Calculated properties

AgCuS in Pnma, #62 by r2SCAN+SOC (remark: The undoped crystal's own electrons and holes change the coefficient by 10 μV/K or more up to 10¹⁸ per cm³ at 600 K and up to 10¹⁹ at 900 K, and the second set's often at heavier doping and lower temperature too. Those values, of which some even have their sign reversed, hang on the gap, and on giving electrons and holes the same relaxation time. r2SCAN usually makes a gap too narrow) → undoped Seebeck coefficient (c, 300 K) 83 μV/K, undoped Seebeck coefficient (c, 600 K) 35 μV/K, undoped Seebeck coefficient (c, 900 K) 50 μV/K